We ran DFT-r2SCAN on tetragonal Ta3Nb2Au [P4/mmm, #123] and found that its bulk modulus B0 is 197 GPa.

When half-Heusler ZrIrAs [F-43m, #216] is calculated with DFT-r2SCAN, the r2SCAN band gap before spin-orbit correction is 0.66 eV.

We ran DFT-r2SCAN on tetragonal NiRuIrPt [P4mm, #99] and found that its DOS at the Fermi level is 0.90 per eV per atom.

We ran DFT-r2SCAN on monoclinic RbBi2(SeO3)F5 [P2_1/c, #14] and found that its formation energy from the elements is -2.10 eV per atom.

We ran DFT-r2SCAN on Mg6IrAu5 [Cmmm] and found that its ρλ along the worst axis is 12.1 ×10⁻¹⁶ Ω m².

When orthorhombic Cs2AgHgCl5 [Cmc2_1, #36] is calculated with r2SCAN+rVV10, the energy above the hull (EAH) is 39 meV/atom, the cohesive energy (E_coh) is 2.81 eV per atom, the mass density is 4.41 g/cm³ and the formation energy E_f calculated with spin–orbit coupling (SOC) is -1.465 eV per atom.

We ran DFT-r2SCAN on stannite Cu2BeSnS4 and found that its largest squared electromechanical coupling factor for thickness-shear vibration is 0.4 %, its highest transverse thin-film piezoelectric coefficient e31,f is 0.14 C/m2 and its maximum thin-film energy harvesting figure of merit is 0.2 GPa.

When wurtzite GaSb [P63mc] is calculated with r2SCAN+rVV10, the barycentre of the filled part of the Sb 5p band referenced to the valence band edge Ev is -3.16 eV.

When trigonal CdCrIO6 [P312, #149] is calculated with Boltzmann equation in the hybrid HSE06, the relative weight of the Wigner coherence term in κ_lat at 300 K (BTE with the HSE06 hybrid functional) is 1.70 % and the HSE06 average phonon linewidth-to-frequency ratio at 300 K is 0.8 %.

When KLiNpBr5 [C2/c] is calculated with r2SCAN+rVV10, the total magnetic moment per atom is 0.50 μB/atom.

We ran DFT-r2SCAN on MnPd6Au [P4/mmm] and found that its plasma frequency is 4.39 eV, its square root of the mean-square Fermi velocity is 3.60 ×10⁵ m/s, its product of electrical resistivity ρ and carrier mean free path λ is 11.5 ×10⁻¹⁶ Ω m², its minimum unscreened plasma frequency is 3.87 eV, its ħω_p (max) is 4.63 eV and its product of bulk resistivity and mean free path (ρ0λ) along the optimal axis is 10.5 ×10⁻¹⁶ Ω m².

We ran r2SCAN with HSE06 band edges on N on the O site (N_O) in zircon-type LuVO4 and found that its ZPL position for hole capture by a center of charge -1 is 2.26 eV, its lattice relaxation energy for hole capture by the -1 charge state is 0.84 eV, its mean phonon energy ħω for hole capture at q = -1 is 71 meV, its Huang–Rhys factor S (lower bound, hole capture, q = -1) is 11.9, its classical barrier height Eb for nonradiative h⁺ capture at q = -1 is 0.60 eV and its free-to-bound emission peak (radiative hole capture, initial q = -1) is 1.42 eV.

We ran DFT-HSE06 on cubic CdSO4 [F-43m, #216] and found that its calculated minimum vertical gap between the valence and conduction bands is 5.37 eV.

When tetragonal V5NiIr4 [P4/mmm, #123] is calculated with DFT-r2SCAN, the magnetic moment at the Ni site is 0.63 Bohr magnetons.

We ran r2SCAN with HSE06 band edges on F on the O site (F_O) in monoclinic Al2Si2O7 [C2/c, #15] (8f site at (0.21, 0.42, 0.11)) and found that its charge-state transition level (+/-) referenced to the VBM is 5.28 eV and its charge-state transition level (+/-) under the CBM is 1.91 eV.

We ran r2SCAN+D3(BJ)-ATM on tetragonal Cs2Li2OIBr [I4mm, #107] and found that its formation energy from the elements is -1.61 eV per atom.

When tin-119 Mössbauer spectra of orthorhombic Gd3Cu4Sn4 [Immm, #71] is calculated with DFT-r2SCAN, the site-averaged isomer shift δIS (CaSnO3 or SnO2 reference) is 1.70 mm/s.

We ran DFT (LDA) on tetragonal Ta2CoCu [I4/mmm, #139] (remark: doubtful: it includes the strain energy of another functional's geometry) and found that its formation energy from the elements is 0.01 eV per atom.

When orthorhombic GeS2 [Fdd2, #43] is calculated with r2SCAN+rVV10, the energy above the hull (EAH) is 6 meV/atom, the cohesive energy (E_coh) is 3.80 eV per atom and the mass density is 2.99 g/cm³. In the lab, GeS2 (Fdd2) shows a density of 2.94 g/cm³ (orthorhombic, single crystal). In the lab, GeS2 (phase not stated) shows a cohesive energy of 3.63 eV per atom (heats of formation).

When Sc on Hf's site next to Si on Hf's site in HfO2 [Pca21] is calculated with PBE0 (remark: the host may rearrange around Sc_Hf–Si_Hf(+1); the host may rearrange around Sc_Hf–Si_Hf(+2)), the charge-state transition level (2+/+) referenced to the VBM is 0.88 eV.

We ran r2SCAN+rVV10 on rhombohedral Sn2P2S6 [R-3, #148] and found that its CBM effective mass is 0.97 m₀.

When tetragonal Sr2MgNi3Ge4 [P-4m2, #115] is calculated with DFT-r2SCAN, the electric field gradient Vzz at Sr is 2.87 ×10²¹ V/m², the Sr quadrupolar asymmetry parameter ηQ is 0.31, the Sr quadrupolar coupling magnitude is 21.2 MHz, the position of the highest-frequency peak in the strontium NQR spectrum is 3.50 MHz, the electric field gradient Vzz at Mg is -0.08 ×10²¹ V/m² and the Mg quadrupolar asymmetry parameter ηQ is 0.00.

We ran SevenNet-l3i5 (machine-learned potential) on monoclinic SrGaTaSe5 [C2/c, #15] and found that its formation energy from the elements is -0.93 eV per atom.

We ran r2SCAN+rVV10 with HSE06 band edges on the Pd(001)/Sr-terminated orthorhombic perovskite-type SrHfO3(101) interface and found that its barrier height ΦBn is 3.15 eV.